Simulation summary

NiMg₁₅O₁₆ in P4/mmm was studied in Boltzmann equation in r2SCAN+U (remark: without scattering by spins), where its κ_L,max/κ_L,min at 300 K from the r²SCAN+U phonon BTE equals 1.09, its lattice thermal conductivity along the least conductive direction at 300 K (BTE, r2SCAN+U) equals 36.39 W/m-K and its average lattice thermal conductivity at 300 K (r2SCAN+U) equals 37.5 W/m-K.